First-principles data

| compound | symmetry | theory | remark | result |
|---|---|---|---|---|
| BaPtO3 | P63mc | DFT (r2SCAN) | signs depend on the cell's orientation | second-order nonlinear coefficient d$_{33}$ -3.53 pm/V; second-order nonlinear coefficient d$_{31}$ -1.50 pm/V |
| Ca$_5$NbN$_5$ | #8 | DFT (r2SCAN) | signs depend on the cell's orientation | second-order nonlinear coefficient d$_{33}$ -37.7 pm/V; second-order nonlinear coefficient d$_{13}$ -18.0 pm/V; second-order nonlinear coefficient d$_{31}$ 14.0 pm/V; second-order nonlinear coefficient d$_{32}$ 11.2 pm/V; second-order nonlinear coefficient d$_{11}$ -8.20 pm/V; second-order nonlinear coefficient d$_{12}$ -1.20 pm/V |
| Ag$_2$BeSnS$_4$ | #82 | DFT (r2SCAN) | signs depend on the cell's orientation | second-order nonlinear coefficient d$_{31}$ 35.1 pm/V; second-order nonlinear coefficient d$_{14}$ 25.2 pm/V |
| Au$_2$B$_2$Se$_3$S | #5 | DFT (r2SCAN) | signs depend on the cell's orientation | second-order nonlinear coefficient d$_{16}$ -50.2 pm/V; second-order nonlinear coefficient d$_{22}$ -45.9 pm/V; second-order nonlinear coefficient d$_{14}$ 15.1 pm/V; second-order nonlinear coefficient d$_{23}$ 3.45 pm/V |
| KZn(BH4)3 | R3, no. 146 | DFT (r2SCAN) | signs depend on the cell's orientation | second-order nonlinear coefficient d$_{11}$ 0.68 pm/V; second-order nonlinear coefficient d$_{22}$ 0.17 pm/V; second-order nonlinear coefficient d$_{33}$ -0.12 pm/V; second-order nonlinear coefficient d$_{31}$ -0.04 pm/V |
| Nb2Te3O11 | P21212 | DFT (r2SCAN) | signs depend on the cell's orientation | second-order nonlinear coefficient d$_{14}$ 0.55 pm/V |
| BaAu2SnS4 | C2221 | DFT (r2SCAN) | signs depend on the cell's orientation | second-order nonlinear coefficient d$_{14}$ 13.1 pm/V |
| NH$_4$Be$_2$(BO$_3$)F$_2$ | #146 | DFT (r2SCAN) | signs depend on the cell's orientation | second-order nonlinear coefficient d$_{11}$ -0.57 pm/V; second-order nonlinear coefficient d$_{22}$ 0.12 pm/V; second-order nonlinear coefficient d$_{33}$ -0.08 pm/V; second-order nonlinear coefficient d$_{31}$ -0.05 pm/V |